crystal & space group & method & result \\
\hline
EuY$_{2}$F$_{8}$ & Cm, #8 & r2SCAN meta-GGA & average partial charge on europium by Bader partitioning 1.74 e; average partial charge on yttrium by Bader partitioning 2.41 e; average partial charge on fluorine by Bader partitioning -0.82 e \\
K$_{4}$Mn$_{3}$F$_{12}$ & I4$_{1}$/amd, #141 & r2SCAN+U & average partial charge on potassium by Bader partitioning 0.91 e; average partial charge on manganese by Bader partitioning 1.90 e; average partial charge on fluorine by Bader partitioning -0.78 e \\
NbNiSn & F-43m, #216 & r2SCAN meta-GGA & average partial charge on niobium by Bader partitioning 1.11 e; average partial charge on nickel by Bader partitioning -0.94 e; average partial charge on tin by Bader partitioning -0.17 e \\
NbMnGa & Imma & r2SCAN meta-GGA & average partial charge on niobium by Bader partitioning 0.63 e; average partial charge on manganese by Bader partitioning -0.07 e; average partial charge on gallium by Bader partitioning -0.57 e \\
C$_{6}$H$_{10}$N$_{4}$ & P2$_{1}$/c, #14 & r2SCAN+rVV10 & average partial charge on carbon by Bader partitioning 0.24 e; average partial charge on hydrogen by Bader partitioning 0.34 e; average partial charge on nitrogen by Bader partitioning -1.21 e \\
BaCoAtO$_{6}$ & P312, #149 & r2SCAN+U & average partial charge on barium by Bader partitioning 1.71 e; average partial charge on cobalt by Bader partitioning 1.55 e; average partial charge on astatine by Bader partitioning 3.23 e; average partial charge on oxygen by Bader partitioning -1.08 e \\
C$_{2}$H$_{6}$N$_{8}$O$_{4}$ & P-1, #2 & r2SCAN+rVV10 & average partial charge on carbon by Bader partitioning 0.99 e; average partial charge on hydrogen by Bader partitioning 0.33 e; average partial charge on oxygen by Bader partitioning -0.51 e; average partial charge on nitrogen by Bader partitioning -0.24 e \\
ordered K$_{0.75}$Na$_{0.25}$H & Cmmm, #65 & r2SCAN meta-GGA & average partial charge on potassium by Bader partitioning 0.77 e; average partial charge on sodium by Bader partitioning 0.85 e; average partial charge on hydrogen by Bader partitioning -0.79 e \\
Zr$_{4}$AuGa$_{3}$ & Pmm2, #25 & r2SCAN meta-GGA & average partial charge on zirconium by Bader partitioning 1.45 e; average partial charge on gold by Bader partitioning -1.96 e; average partial charge on gallium by Bader partitioning -1.28 e \\
CaInMoF6 & P-31c & r2SCAN+U & average partial charge on calcium by Bader partitioning 1.69 e; average partial charge on indium by Bader partitioning 0.98 e; average partial charge on molybdenum by Bader partitioning 2.15 e; average partial charge on fluorine by Bader partitioning -0.80 e \\
La$_{4}$RhTe$_{2}$Se & P2/m, #10 & r2SCAN+rVV10 & average partial charge on lanthanum by Bader partitioning 1.51 e; average partial charge on rhodium by Bader partitioning -1.94 e; average partial charge on tellurium by Bader partitioning -1.33 e; average partial charge on selenium by Bader partitioning -1.45 e \\
Rb$_{5}$Ce$_{2}$Br$_{12}$ & C2/m, #12 & r2SCAN+U & average partial charge on rubidium by Bader partitioning 0.87 e; average partial charge on cerium by Bader partitioning 2.09 e; average partial charge on bromine by Bader partitioning -0.71 e \\
Na$_{4}$ThMo$_{4}$O$_{16}$ & I4$_{1}$/a, #88 & r2SCAN meta-GGA & average partial charge on sodium by Bader partitioning 0.90 e; average partial charge on thorium by Bader partitioning 2.90 e; average partial charge on molybdenum by Bader partitioning 2.73 e; average partial charge on oxygen by Bader partitioning -1.09 e \\
Hf$_{3}$Cu$_{2}$Ga$_{4}$ & C2/m, #12 & r2SCAN meta-GGA & average partial charge on hafnium by Bader partitioning 1.42 e; average partial charge on copper by Bader partitioning -0.69 e; average partial charge on gallium by Bader partitioning -0.71 e \\
SmRh$_{3}$C & Pm-3m, #221 & r2SCAN meta-GGA & average partial charge on samarium by Bader partitioning 1.58 e; average partial charge on rhodium by Bader partitioning -0.26 e; average partial charge on carbon by Bader partitioning -0.80 e \\
Tl$_{2}$MgSn$_{2}$S$_{6}$ & C2/m, #12 & r2SCAN+rVV10 & average partial charge on thallium by Bader partitioning 0.64 e; average partial charge on magnesium by Bader partitioning 1.70 e; average partial charge on tin by Bader partitioning 1.70 e; average partial charge on sulfur by Bader partitioning -1.06 e \\